Simulation summary

MgAl2Se4 (R-3m), Se vacancy (V_Se), 6c position, (x, y, z) = (0, 0, 0.3), growth chemical potentials minimizing the defect's E_form / r2SCAN+rVV10 with HSE06 band edges (remark: further charges may be stable) / formation energy (E_F = E_g/2) 1.14 eV
Ca6Te5Se (C2/m), holes / HSE06+SOC / S at carrier concentration 1e+18 cm⁻³ and T = 600 K 543 μV K⁻¹ / S at carrier concentration 1e+19 cm⁻³ and T = 600 K 346 μV K⁻¹ / S at carrier concentration 1e+20 cm⁻³ and T = 600 K 163 μV K⁻¹ / S at carrier concentration 1e+21 cm⁻³ and T = 600 K 48 μV K⁻¹
CaTiRuO6 (P-3) / r2SCAN / magnetization 0.21 T / spin polarization at E_F 100 %
TlMgZnBO3Br2 (R3) / SevenNet-l3i5 (machine-learned potential) / lowest optical phonon frequency at Γ (imaginary shown as negative) 27.74 cm^-1
Li4Hg3Bi (I4/mmm) / r2SCAN / bare Drude plasma energy 5.16 eV / lowest principal unscreened plasma frequency 2.60 eV / lowest plasmon excitation energy 9.94 eV / LSPR quality factor −ε′/ε″ (λ = 633 nm) 0.82 / solar-weighted absorptance of an optically thick sample 28 % / visible light transmittance of a 10 nm film 19 %
Ca2Pd2Cu (Immm) / r2SCAN / real part of the dielectric constant at a wavelength of 633 nm -3.0 / Im(ε) at 633 nm 11
Hf2ZrNi4Bi4 (I-42m) / r2SCAN / Hf-projected ⟨ω_ph⟩ 122 cm^-1 / Zr-projected ⟨ω_ph⟩ 173 cm^-1 / Ni-projected ⟨ω_ph⟩ 193 cm^-1 / Bi-projected ⟨ω_ph⟩ 105 cm^-1
TlCaRhF6 (Imma) / r2SCAN / energy above the hull (EAH) 65 meV per atom / energy of cohesion 4.27 eV/atom / volumetric mass density 4.73 g/cm3 / SOC-corrected formation energy -2.595 eV/atom
CdZn5S6 (R3) / WC / hole effective mass (harmonic mean over directions) 0.432 m₀
C14H21NO4 (P-1) / r2SCAN+SOC / valence-band spin-splitting energy 0.00 meV / coefficient α of the SOC-induced valence-band spin splitting 0.00 eV Å / conduction-electron spin splitting 0.00 meV / spin-splitting coefficient α_CB 0.00 eV Å
NaSmSe2 (R-3m), holes in the valence band / HSE06 / S at carrier concentration 1e+18 cm⁻³ and T = 600 K 698 μV K⁻¹ / S at carrier concentration 1e+19 cm⁻³ and T = 600 K 500 μV K⁻¹ / S at carrier concentration 1e+20 cm⁻³ and T = 600 K 304 μV K⁻¹ / S at carrier concentration 1e+21 cm⁻³ and T = 600 K 124 μV K⁻¹
Ag2Ga3Sn (Cmcm) / r2SCAN / intraband plasma frequency 5.94 eV / root-mean-square Fermi velocity 8.59 ×10⁵ m/s / ρ·λ 12.9 ×10⁻¹⁶ Ω m² / lowest free-carrier plasma energy 5.02 eV / largest principal plasma frequency 6.48 eV / ρλ product along the best axis 11.0 ×10⁻¹⁶ Ω m²
Hg3ZnSe2Te2 (Amm2) / PBEsol / volume per atom 29.9 Å³ per atom
BaNiO3 (Pnma) / HSE06 / theoretical minimum vertical gap between the valence and conduction bands 3.28 eV
Ca3Au3In (Pnma) / r2SCAN (remark: metallic, and in good metals electrons carry most of the heat) / Pugh's ratio B/G 2.68 / longitudinal wave velocity 3.27 km/s / speed of sound (transverse waves) 1.63 km/s / average sound velocity 1.83 km/s / Debye temperature 188 K / minimum lattice thermal conductivity 0.43 W/m·K
MgHgZn2S4 (I-42m) / r2SCAN / root mean square atomic displacement (S, ∥ c, 298 K) 0.100 Å / u_rms of S perpendicular to c at 298 K 0.101 Å